DFT results

* beta-GaSe, electron transport: PBEsol on HSE06 bands (remark: Along at least one direction, the mobility isn't converged; The power factor isn't converged with the carriers' mesh of wavevectors) drift mobility at 300 K 340 cm²/Vs, density-of-states-weighted mobility at 300 K 71 cm²/Vs, diffusion coefficient D at 300 K 8.8 cm²/s, momentum relaxation time at 300 K 60 fs, transport effective mass at 300 K 0.32 m_e, all-valley density-of-states mass m_DOS at 300 K 0.35 m_e